DFT results

At the SevenNet-l3i5 (machine-learned potential) level, scandium niobium oxide (ScNbO4) (P-4m2) shows a volume of the conventional unit cell of 65.65 Å³ and a number of formula units Z of 1.
At the PET-OMAD-S (machine-learned potential) level, W3Te (Pm-3n) shows a cell volume (Z = 2) of 133.6 Å³ and a volume per atom of 16.70 Å³.